| Compound | Symmetry | Method | Result |
|---|---|---|---|
| RbBaLuF$_6$ | P$\bar{6}$, #174 | r2SCAN | unit cell volume (9 atoms) 137.1 Å³; volume per atom 15.23 Å³ |
| MgTiNbSn | Ama2, #40 | r2SCAN | unit cell volume (16 atoms) 304.2 Å³; volume per atom 19.01 Å³ |
| Mg$_4$SnGeSi$_2$N$_8$ | P1, #1 | PBEsol | cell volume V 187.3 Å³; number of atoms in the cell 16 |
| Co$_5$Pd | R32, #155 | SevenNet-0 (machine-learned potential) | cell volume V (hexagonal axes) 212.1 Å³; number of atoms in the cell 18 |
| RbOs$_2$O$_6$ beta-pyrochlore | - | MACE-MPA-0 (machine-learned potential) | unit-cell volume (72 atoms) 1076 Å³ |
| FePd$_2$PtNi$_4$ | P4mm, #99 | EAM (force field) | cell volume 98.71 Å³; number of atoms in the cell 8 |
| La2AgZn3In4 | P-4m2 | r2SCAN | unit-cell volume (10 atoms) 232.5 Å³ |
| Th$_2$GaH$_4$ | I4/mcm, #140 | r2SCAN | volume of the unit cell 372.3 Å³; number of formula units Z 4 |
| strontium metavanadate | C2/m, #12 | r2SCAN | unit-cell volume (18 atoms) 235.5 Å³ |
| Ru$_5$Cu | P$\bar{6}$m2, #187 | PBEsol | unit cell volume 78.85 Å³; number of formula units Z 1 |
| Mn2VTe5 | C2/m | r²SCAN+rVV10 | unit cell volume (Z = 4) 833.0 Å³; volume per atom 26.03 Å³ |
| fcc ytterbium | Fm$\bar{3}$m, #225 | PET-OMat-S (machine-learned potential) | unit cell volume (4 atoms) 118.6 Å³ |